Ti5NbCo6 in Immm was studied in DFT (r2SCAN), where its product of resistivity and electron mean free path along the least favourable axis equals 15.4 ×10⁻¹⁶ Ω m² and its transport spin polarisation equals 15 %.
orthorhombic strontium bromide in Pnma, orthorhombic was studied in hybrid DFT (HSE06), where its theoretical minimum direct energy gap equals 5.69 eV and its theoretical band gap including spin-orbit coupling equals 5.62 eV.
Within r2SCAN+rVV10 with HSE06 band edges, sillenite Bi₁₂SiO₂₀(110) with a cubic LaPd₃(110) overlayer (remark: this method failed a lab check: a barrier's change between two metals on one substrate) is found to have an Ec − EF at the interface of 0.938 eV and an EF − Ev at the interface of 2.43 eV.
tetragonal Au₄Ga₈SiSr in P4mm, tetragonal was studied in DFT (r2SCAN), where its partial DOS of Sr 4d states at EF per eV and Sr atom equals 0.36, its partial DOS of Au 5d states at EF per eV and Au atom equals 0.076, its partial DOS of Ga 4s states at EF per eV and Ga atom equals 0.081, its partial DOS of Ga 4p states at EF per eV and Ga atom equals 0.29 and its partial DOS of Si 3p states at EF per eV and Si atom equals 0.36.
Ca2Pd3Ge in R-3m was studied in DFT (r2SCAN), where its resistivity temperature coefficient α at room temperature equals 0.35 % per K, its ρ(77 K) equals 2.4 μΩ-cm, its resistivity of a 8 nm nanowire along the most favorable of the three axes at room temperature equals 22 μΩ-cm, its current-weighted MFP at room temperature equals 16 nm, its Drude lifetime τD at room temperature equals 21 fs and its Wiedemann–Franz electronic thermal conductivity at room temperature equals 55 W/m-K.
Within r2SCAN+rVV10, HfCl4 in P2/c is found to have a band gap pressure coefficient of -177 meV/GPa, a theoretical band gap volume deformation potential of 2.35 eV, a theoretical hydrostatic deformation potential of the lowest direct gap (dE/d ln V) of 2.19 eV and a bulk modulus of 13.3 GPa.
Within r2SCAN+U, trigonal IrNiO₆Rh in P3̄1c, trigonal is found to have a formation energy of -0.91 eV atom⁻¹.
triclinic Mo₆S₄Se₄Y in P1, triclinic was studied in DFT (r2SCAN), where its plasma energy equals 1.16 eV, its root mean square (RMS) electron velocity on the Fermi surface equals 1.38 ×10⁵ m/s, its resistivity–mean free path product (ρλ) equals 53.7 ×10⁻¹⁶ Ω m², its minimum plasma frequency equals 0.80 eV, its largest principal plasma frequency equals 1.56 eV and its resistivity scaling figure of merit ρλ for the best axis equals 29.6 ×10⁻¹⁶ Ω m².
Within r2SCAN with HSE06 band edges, a substitutional chlorine impurity at the sulfur site (ClS) in cubic IrPS in P2₁3, cubic (remark: further charges may be stable) is found to have an emission linewidth at room temperature for hole capture by the 0 charge state of 0.30 eV.
Sr3Ca2Al9 in R-3m was studied in DFT (r2SCAN), where its product of resistivity and electron mean free path along the least favourable axis equals 85.1 ×10⁻¹⁶ Ω m².
cubic Ag₂InSc in Fm3̄m, cubic was studied in r2SCAN+rVV10, where its density ρ equals 8.26 g/cm^3, its signed distance to the hull of all other phases (positive above) equals -36 meV atom⁻¹, its atomisation energy per atom equals 3.63 eV atom⁻¹ and its electronic DOS g(EF) equals 0.37 per eV per atom.
triclinic Cu₁₆FeMo₇O₃₂ in P1, triclinic was studied in DFT (r2SCAN), where its density ρ equals 5.20 g/cm^3, its signed distance to the hull of all other phases (positive above) equals 68 meV atom⁻¹ and its atomisation energy per atom equals 4.84 eV atom⁻¹.
Within hybrid DFT (HSE06), rhombohedral ErIK₂O₆ in R3̄m, rhombohedral (remark: 4f levels left out) is found to have a theoretical Eg of 4.04 eV.
Within r2SCAN+U, orthorhombic lithium cobalt arsenate in Pnma, orthorhombic is found to have a B0 of 93 GPa.
Within rVV10, orthorhombic MoS₄Zr in Pmmn, orthorhombic is found to have a frequency of the lowest Γ-point optical mode (negative values denote imaginary frequencies) of 22.39 cm-1.
Fe2Ga in P-3m1 was studied in revTPSS, where its magnetic moment per atom equals 1.55 μB/atom.
Within hybrid DFT (HSE06), orthorhombic B₁₄BeCa in Imma, orthorhombic is found to have a theoretical minimum direct energy gap of 1.97 eV and a theoretical band gap including spin-orbit coupling of 1.42 eV.
Within DFT (r2SCAN), ReFeP in Pnma is found to have an average QTAIM charge of Re of 0.42 e, an average QTAIM charge of Fe of 0.18 e and an average QTAIM charge of P of -0.60 e.
Within DFT (PBEsol), Y3Sc2Ga2N7 in R-3m (remark: doubtful) is found to have a static k value of 61.8.
tetragonal F₅K₂NaOZr in I4mm, tetragonal was studied in SevenNet-l3i5 (machine-learned potential), where its frequency of the lowest Γ-point optical mode (negative values denote imaginary frequencies) equals -69.82 cm-1.
Within hybrid DFT (HSE06), cubic C₃Ho₂O₉ in I2₁3, cubic (remark: 4f levels left out) is found to have a theoretical Eg of 7.81 eV.
Within DFT (r2SCAN), tetragonal GeMnZr in I4/mmm, tetragonal is found to have a formation energy of -0.67 eV atom⁻¹.
Within r2SCAN+U, BaCoPaO5 in C2/c is found to have an electron DOS effective mass of 20 m0, an effective density of states in the conduction band at room temperature of 2.3e+21 per cm³, a spacing of the two lowest conduction bands in the spin channel of the CBM of 0.46 eV, a hole effective mass mp* of 5.3 m0, a hole density-of-states effective mass of 10 m0 and a Nv at room temperature of 8.5e+20 per cm³.
Within DFT (r2SCAN), trigonal Eu₃H₁₂Rh₂ in P3̄m1, trigonal is found to have an E above hull of 0.0 meV atom⁻¹, an atomisation energy per atom of 3.26 eV atom⁻¹ and a density ρ of 5.98 g/cm^3.